Q: What does PET-OMAD-S (machine-learned potential) give for ordered Zr₀.₅Ti₀.₅GeSi (C2)?
A: The unit cell volume is 190.4 Å³, the number of atoms in the cell is 12 and the volume per atom is 15.87 Å³.